Crystal; Symmetry; System; Theory; Result; measured
Tl3AsO4; P6_3; -; the Bethe-Salpeter equation (on r²SCAN's bands); "E_b^BSE (lowest singlet exciton) 0.344 eV; E(first non-dark singlet) − E(S_1) 160 meV"; -
Li2CaCoO4; I-42m; -; r2SCAN; "density 3.39 g/cc; energy relative to competing phases 93 meV per atom; atomization energy per atom 4.69 eV/atom"; -
fcc Cu; -; +0.75% isotropic strain within the (001) plane; PBEsol; calculated bandgap 0.0 eV; unstrained Cu (Fm-3m): band gap = 0 eV (a metal, no gap)
TiTa2O7; Cm; -; r2SCAN; formation energy per atom -3.1 eV/atom; -